Nb2SiTe4 [P21/c], temperature: 600, bands: hse06, carriers: electrons, doping: 19 by strained cells' levels (r2SCAN, without spin-orbit coupling) -> electrons' deformation potential 1.1 eV